First-principles data

When Ti₄V₂Zn₃C₃ (C2/c) is calculated with r²SCAN, the energy above hull is 39 meV/atom, the cohesive energy is 5.19 eV/atom, the states at Fermi level is 0.46 per eV per atom, the unenhanced Sommerfeld coefficient is 13.0 mJ/(mol K²) and the density is 5.61 g/cm³.
We ran r²SCAN on SrAg4In (F-43m) and found that its energy above hull is 25 meV/atom, its cohesive energy is 2.83 eV/atom, its states at Fermi level is 0.42 per eV per atom, its unenhanced Sommerfeld coefficient is 5.94 mJ/(mol K²) and its density is 8.19 g/cm³.
When ordered La₃SbSe₁.₅S₀.₅ (C2/m) is calculated with r2SCAN+rVV10, the energy above hull is 26 meV/atom, the cohesive energy is 5.55 eV/atom, the states at Fermi level is 0.42 per eV per atom, the unenhanced Sommerfeld coefficient is 6.00 mJ/(mol K²), the density is 6.24 g/cm³ and the formation energy with spin-orbit coupling is -2.035 eV/atom.
We ran r²SCAN on ScMgIr₂Ga₂ (P3̄m1) and found that its energy above hull is 65 meV/atom, its cohesive energy is 4.96 eV/atom, its states at Fermi level is 0.22 per eV per atom, its unenhanced Sommerfeld coefficient is 3.18 mJ/(mol K²), its density is 10.41 g/cm³ and its formation energy with spin-orbit coupling is -0.662 eV/atom.
We ran r²SCAN on Al₃Sn(BO₃)₄ (R32) and found that its vibrational entropy (50 K) is 8 J/(mol K), its vibrational entropy (100 K) is 42 J/(mol K), its vibrational entropy (200 K) is 142 J/(mol K), its vibrational entropy (298 K) is 242 J/(mol K), its vibrational entropy (600 K) is 494 J/(mol K) and its vibrational entropy (1000 K) is 720 J/(mol K).
When Mg₃CrN₄ (Pmn2₁) is calculated with r²SCAN, the isochoric heat capacity (50 K) is 10.4 J/(mol K), the isochoric heat capacity (100 K) is 40.8 J/(mol K), the isochoric heat capacity (200 K) is 100.8 J/(mol K), the isochoric heat capacity (298 K) is 136.8 J/(mol K), the isochoric heat capacity (600 K) is 179.2 J/(mol K) and the isochoric heat capacity (1000 K) is 191.2 J/(mol K).
We ran r²SCAN on Pd₄AgSe (P2₁/m) and found that its energy above hull is 47 meV/atom, its cohesive energy is 3.75 eV/atom, its states at Fermi level is 0.72 per eV per atom, its unenhanced Sommerfeld coefficient is 10.14 mJ/(mol K²) and its density is 10.16 g/cm³.
We ran r²SCAN on spinel ZnCr₂Se₄ and found that its isochoric heat capacity (50 K) is 42.7 J/(mol K), its isochoric heat capacity (100 K) is 104.3 J/(mol K), its isochoric heat capacity (200 K) is 150.5 J/(mol K), its isochoric heat capacity (298 K) is 163.1 J/(mol K), its isochoric heat capacity (600 K) is 171.5 J/(mol K) and its isochoric heat capacity (1000 K) is 173.6 J/(mol K).
We ran r²SCAN on beta-PbO₂ (P4₂/mnm) and found that its vibrational entropy (50 K) is 8.1 J/(mol K), its vibrational entropy (100 K) is 24.0 J/(mol K), its vibrational entropy (200 K) is 52.2 J/(mol K), its vibrational entropy (298 K) is 74.7 J/(mol K), its vibrational entropy (600 K) is 121.5 J/(mol K) and its vibrational entropy (1000 K) is 158.4 J/(mol K). Measurements on it find a standard entropy of 17.16 cal/(mol K) (298 K).
When YRhIr₂B (P4/mmm) is calculated with r²SCAN, the energy above hull is 10 meV/atom, the cohesive energy is 6.76 eV/atom, the states at Fermi level is 0.58 per eV per atom, the unenhanced Sommerfeld coefficient is 6.80 mJ/(mol K²), the density is 13.23 g/cm³ and the formation energy with spin-orbit coupling is -0.731 eV/atom.
When RhCo₃Ir₅ (Imm2) is calculated with PBEsol+DMFT, the electronic heat capacity coefficient γ is 34.722 mJ/(mol K²).
We ran r²SCAN on CaAg₂Au₁₀ (Fmmm) and found that its energy above hull is 62 meV/atom, its cohesive energy is 3.41 eV/atom, its states at Fermi level is 0.24 per eV per atom, its unenhanced Sommerfeld coefficient is 7.3 mJ/(mol K²), its density is 14.89 g/cm³ and its formation energy with spin-orbit coupling is -0.172 eV/atom.